Q: What does isotropic Eliashberg theory in PBEsol give for LiBa2Cd [Fm-3m]?
A: The isotropic Eliashberg Tc is 0.6 K.